| Compound | Symmetry | Functional | Magnetic hardness parameter √(K/(μ₀M_s²)) | Upper bound on (BH)_max [kJ/m³] | Spin magnetization μ₀M [T] |
|---|---|---|---|---|---|
| Pt2PdNi | P4/mmm, tetragonal | r²SCAN with spin–orbit coupling | 3.43 | 34 | 0.42 |
| Fe5NiAl6 | Cmmm | r²SCAN with spin–orbit coupling | 1.79 | 10 | 0.23 |